DFT results

Formula & Space group & Theory & Result \\
\hline
orthorhombic Y2Rh2CuSi3 & Amm2 & r2SCAN & volume of the conventional unit cell 273.9 Å³; number of atoms in the cell 16 \\
orthorhombic Pb3CdTeS3 & Pmmm & PBEsol & volume of the conventional unit cell (8 atoms) 211.3 Å³ \\
A15 V3Ge & - & r2SCAN & volume of the conventional unit cell (Z = 2) 106.2 Å³ \\
monoclinic K4AgAuAs2 & C2/m & PET-OMAD-S+D3(BJ) (machine-learned potential) & volume of the conventional unit cell 422.6 Å³; number of atoms in the cell 16; volume per atom 26.42 Å³ \\